First-principles data

| Formula | Space group | Method | Result |
|---|---|---|---|
| wurtzite-stannite Cu2HgGeS4 | Pmn21 | DFT-r2SCAN | Ge 4p orbital occupancy per atom 2.2; S 3p orbital occupancy per atom 4.8; centroid of the occupied S 3p PDOS (E$_{VBM}$ = 0) -4.14 eV |
| C$_{10}$H$_{13}$NO | P2$_1$ | r2SCAN+rVV10 | C 2p orbital occupancy per atom 2.9; centroid of the occupied C 2p PDOS (E$_{VBM}$ = 0) -4.07 eV; H 1s orbital occupancy per atom 0.7; centroid of the occupied H 1s PDOS (E$_{VBM}$ = 0) -4.94 eV; O 2p orbital occupancy per atom 4.7; centroid of the occupied O 2p PDOS (E$_{VBM}$ = 0) -2.24 eV |
| KCaTaS4 | P21/m | r2SCAN+rVV10 | K 3p orbital occupancy per atom 6.0; centroid of the occupied K 3p PDOS (E$_{VBM}$ = 0) -12.70 eV; Ta 5d orbital occupancy per atom 3.7; S 3p orbital occupancy per atom 4.8; centroid of the occupied S 3p PDOS (E$_{VBM}$ = 0) -1.73 eV |
| Ba4AuSn | C2/c | DFT-r2SCAN | Sn 5p orbital occupancy per atom 4.3; band center ε_5p − E$_F$ of occupied Sn states -1.23 eV |
| Mn7Ru6 | C2 | DFT-r2SCAN | Mn 3d orbital occupancy per atom 5.7; band center ε_3d − E$_F$ of occupied Mn states -3.11 eV; Ru 4d orbital occupancy per atom 7.3; band center ε_4d − E$_F$ of occupied Ru states -2.75 eV |
| Fe3 Ge4 Mg2 | Fmmm | DFT-r2SCAN | Fe 3d orbital occupancy per atom 6.9; band center ε_3d − E$_F$ of occupied Fe states -2.72 eV; Ge 4s orbital occupancy per atom 1.6; band center ε_4s − E$_F$ of occupied Ge states -8.85 eV; Ge 4p orbital occupancy per atom 3.1; band center ε_4p − E$_F$ of occupied Ge states -3.90 eV |
| C3 Mn2 Sc4 Zn3 | C2/c | DFT-r2SCAN | Sc 3d orbital occupancy per atom 1.9; band center ε_3d − E$_F$ of occupied Sc states -2.27 eV; Mn 3d orbital occupancy per atom 5.6; band center ε_3d − E$_F$ of occupied Mn states -2.70 eV; Zn 3d orbital occupancy per atom 10; band center ε_3d − E$_F$ of occupied Zn states -7.32 eV |
| C$_{14}$H$_{10}$S$_5$ | P$\bar{1}$ | r2SCAN+rVV10 | C 2p orbital occupancy per atom 3.1; H 1s orbital occupancy per atom 0.6; centroid of the occupied H 1s PDOS (E$_{VBM}$ = 0) -6.16 eV; S 3p orbital occupancy per atom 4.0; centroid of the occupied S 3p PDOS (E$_{VBM}$ = 0) -4.32 eV |
| F5 Li1 Th1 | I4$_1$/a | DFT-r2SCAN | Th 6d orbital occupancy per atom 1.1; centroid of the occupied Th 6d PDOS (E$_{VBM}$ = 0) -2.44 eV; Th 5f orbital occupancy per atom 0.5; centroid of the occupied Th 5f PDOS (E$_{VBM}$ = 0) -1.54 eV; F 2p orbital occupancy per atom 5.5; centroid of the occupied F 2p PDOS (E$_{VBM}$ = 0) -1.30 eV |
| Cu8 Ga4 Y1 | I4/mmm | DFT-r2SCAN | Ga 4p orbital occupancy per atom 2.8; band center ε_4p − E$_F$ of occupied Ga states -3.99 eV |
| Co2 Ge1 V1 | Fm$\bar{3}$m | DFT-r2SCAN | Ge 4p orbital occupancy per atom 3.3; band center ε_4p − E$_F$ of occupied Ge states -5.08 eV |
| C8H26Br6O4S4Te | P-1 | r2SCAN+rVV10 | Te 5s orbital occupancy per atom 2.0; centroid of the occupied Te 5s PDOS (E$_{VBM}$ = 0) -10.65 eV; Te 5p orbital occupancy per atom 2.4; centroid of the occupied Te 5p PDOS (E$_{VBM}$ = 0) -4.08 eV; S 3p orbital occupancy per atom 2.7; centroid of the occupied S 3p PDOS (E$_{VBM}$ = 0) -4.74 eV |